Simulation summary

VASP (PBE+U) run on C–Si center in Al26Ga10N36 finished: level position in the gap, Et − E_VBM = 0.7353 eV, hole-capture barrier energy = 0.0413 eV, DLTS peak temperature Tm = 363 K, radiative capture coefficient Cn = 3.18 10⁻¹³ cm³/s
r²SCAN run on LiLu5S8 in C2/m finished: ρ_calc = 5.96 g cm⁻³, energy above the convex hull of competing phases = 29 meV/atom, E_coh = 5.58 eV per atom
GGA-PBEsol run on AgRhRuTi in F-43m finished: average volume per atom = 14.6 Å³/atom
r²SCAN run on AgF11NaZr2 in P-1 finished: ρ_calc = 3.78 g cm⁻³, energy above the convex hull of competing phases = 27 meV/atom, E_coh = 5.03 eV per atom